Crystal  Symmetry  Functional  Superconducting transition temperature for μ* = 0.10 [K]  Superconducting transition temperature for μ* = 0.16 [K]
Ta2Co  I4/mcm  PBEsol + spin-orbit coupling  1.6  0.42